r²SCAN run on Mg4B6O13 [I-43m] (remark: signs depend on the cell's orientation) finished: lattice contribution to the linear electro-optic coefficient r41 = 0.19 pm/V
r²SCAN run on Zn3CrN4 [Pmn21] (remark: signs depend on the cell's orientation) finished: lattice contribution to the linear electro-optic coefficient r23 = -0.32 pm/V, lattice contribution to the linear electro-optic coefficient r42 = 0.11 pm/V, lattice contribution to the linear electro-optic coefficient r13 = -0.57 pm/V, lattice contribution to the linear electro-optic coefficient r51 = -0.52 pm/V, lattice contribution to the linear electro-optic coefficient r33 = -1.13 pm/V
r²SCAN run on Pb3Zr2TiO9 [Cm] (remark: signs depend on the cell's orientation) finished: lattice contribution to the linear electro-optic coefficient r53 = 9.75 pm/V, lattice contribution to the linear electro-optic coefficient r11 = 9.04 pm/V, lattice contribution to the linear electro-optic coefficient r33 = -7.83 pm/V, lattice contribution to the linear electro-optic coefficient r23 = -5.27 pm/V, lattice contribution to the linear electro-optic coefficient r42 = -4.70 pm/V, lattice contribution to the linear electro-optic coefficient r31 = 3.19 pm/V
r²SCAN run on AgCd2GaS4 [I-42m] (remark: signs depend on the cell's orientation) finished: lattice contribution to the linear electro-optic coefficient r41 = 1.48 pm/V, lattice contribution to the linear electro-optic coefficient r63 = 1.40 pm/V
r²SCAN run on Sr3Ta6Si4O26 [P-62m] (remark: signs depend on the cell's orientation) finished: lattice contribution to the linear electro-optic coefficient r11 = -0.03 pm/V
r²SCAN run on Y2MoSiO8 [I-4] (remark: signs depend on the cell's orientation) finished: lattice contribution to the linear electro-optic coefficient r41 = -2.01 pm/V, lattice contribution to the linear electro-optic coefficient r63 = -1.41 pm/V, lattice contribution to the linear electro-optic coefficient r51 = 0.90 pm/V, lattice contribution to the linear electro-optic coefficient r13 = 0.60 pm/V
r²SCAN run on BaSiB2Se6 [P1] (remark: signs depend on the cell's orientation) finished: lattice contribution to the linear electro-optic coefficient r22 = 0.15 pm/V, lattice contribution to the linear electro-optic coefficient r11 = 0.32 pm/V, lattice contribution to the linear electro-optic coefficient r33 = 0.81 pm/V, lattice contribution to the linear electro-optic coefficient r13 = 0.61 pm/V, lattice contribution to the linear electro-optic coefficient r53 = 0.12 pm/V, lattice contribution to the linear electro-optic coefficient r31 = 0.24 pm/V
r²SCAN run on ordered Ge0.5Si0.5O2 [I-4] (remark: signs depend on the cell's orientation) finished: lattice contribution to the linear electro-optic coefficient r63 = -0.42 pm/V, lattice contribution to the linear electro-optic coefficient r41 = -0.33 pm/V, lattice contribution to the linear electro-optic coefficient r51 = 0.61 pm/V, lattice contribution to the linear electro-optic coefficient r13 = 0.40 pm/V
r²SCAN run on CaSc2TiO6 [R3] (remark: signs depend on the cell's orientation) finished: lattice contribution to the linear electro-optic coefficient r11 = -2.81 pm/V, lattice contribution to the linear electro-optic coefficient r33 = -2.59 pm/V, lattice contribution to the linear electro-optic coefficient r51 = -2.22 pm/V, lattice contribution to the linear electro-optic coefficient r13 = -1.56 pm/V, lattice contribution to the linear electro-optic coefficient r22 = 0.27 pm/V, lattice contribution to the linear electro-optic coefficient r41 = -0.32 pm/V
r²SCAN run on RbIO2F2 [Pca21] (remark: signs depend on the cell's orientation) finished: lattice contribution to the linear electro-optic coefficient r33 = 2.41 pm/V, lattice contribution to the linear electro-optic coefficient r42 = 1.04 pm/V, lattice contribution to the linear electro-optic coefficient r13 = 0.55 pm/V, lattice contribution to the linear electro-optic coefficient r23 = 0.12 pm/V, lattice contribution to the linear electro-optic coefficient r51 = 0.31 pm/V
r²SCAN run on alpha-Pb3V2O8 [C2] (remark: signs depend on the cell's orientation) finished: lattice contribution to the linear electro-optic coefficient r61 = -4.68 pm/V, lattice contribution to the linear electro-optic coefficient r12 = -4.00 pm/V, lattice contribution to the linear electro-optic coefficient r22 = 2.63 pm/V, lattice contribution to the linear electro-optic coefficient r41 = 2.91 pm/V, lattice contribution to the linear electro-optic coefficient r52 = 2.02 pm/V, lattice contribution to the linear electro-optic coefficient r43 = -2.22 pm/V
r²SCAN run on wurtzite AlN [P63mc] (remark: signs depend on the cell's orientation) finished: lattice contribution to the linear electro-optic coefficient r33 = 1.62 pm/V, lattice contribution to the linear electro-optic coefficient r13 = -0.78 pm/V, lattice contribution to the linear electro-optic coefficient r51 = -0.53 pm/V